Co4HfTaSi4 (space group Cmmm) was studied in r2SCAN+rVV10, where its unit cell volume (Z = 2) equals 253.3 Å³. U2ScNi9 (space group R3m, no. 160) was studied in r2SCAN meta-GGA, where its unit cell volume (hexagonal axes) equals 483.5 Å³ and its number of formula units Z equals 3. Within CHGNet 0.3.0 (machine-learned potential), rock-salt ZrN (space group Fm-3m) is found to have a unit cell volume of 98.27 Å³ and a number of formula units Z of 4. Within r2SCAN meta-GGA, Ti2NbCo3 (space group Imma, no. 74) is found to have a unit cell volume (24 atoms) of 314.2 Å³.